Mo2CuCo5 intermetallic (space group Amm2)
functional: MACE-MPA-0 (machine-learned potential)
unit cell volume: 188.0 Å³
number of formula units Z: 2

TaSTe (space group R3m)
functional: PBE+D3(BJ)
unit cell volume (hexagonal axes): 200.0 Å³
number of formula units Z: 3